DFT results

## CaSbO3 (No. 12)
MACE-MPA-0 (machine-learned potential) results
remark: without LO-TO splitting
maximum zone-center phonon frequency (no LO-TO splitting): 639 cm⁻¹

## MgIrZn2 (No. 139)
PET-MAD-S 1.6 (machine-learned potential) results
ΔE_f: -0.37 eV per atom